Compound, Symmetry, Method, Unit cell volume [Å³], Number of atoms in the cell
BaRu2Ga5, Immm, DFT (PBEsol), 305.8, 16